| Crystal | Symmetry | Case | Functional | Result |
|---|---|---|---|---|
| intermetallic CsAuZn₂ | #160 | spin-orbit: if heavy | the Boltzmann equation for a metal (on r2SCAN's electron-phonon coupling, with PBEsol's spin-orbit correction) | ρph(300 K) from r2SCAN with any SOC correction 24.81 micro-ohm cm; phonon-limited resistivity along the most conductive direction at room temperature 17.16 micro-ohm cm; electrical resistivity anisotropy ratio (max/min) 13.50; electron mean free path λ at room temperature (r2SCAN, with any SOC correction) 8.2 nm; r2SCAN Drude scattering time τ of electrons at room temperature, including any SOC correction 8.6 fs; ρ(300 K) for 8 nm × 8 nm wire (r2SCAN, SOC-corrected where applicable) 27.9 micro-ohm cm |
| Mo5N4 | R-3m | spin-orbit: if heavy | phonons alone in r2SCAN, at 300 K | ρph(300 K) from r2SCAN with any SOC correction 41.24 micro-ohm cm; electron mean free path λ at room temperature (r2SCAN, with any SOC correction) 2.9 nm |